GGA-PBEsol run on Ba5ZnIn2, (010) film, about 7 Å thick (on the ordered crystal's own axes) finished: vacuum work function = 2.2 eV